Computed values

Crystal & Symmetry & Case & Theory & Remark & Cleaving energy [J m-2] \\
\hline
alpha-GeSe & Pnma & sheet, 3 layers & rev-vdW-DF2 & doubtful & 0.5 \\
Sn$_{4}$SSe$_{7}$ & Pm, no. 6 & two-dimensional (2D) nanosheet, layer number N = 1 & r²SCAN+D3(BJ)-ATM & - & 0.2 \\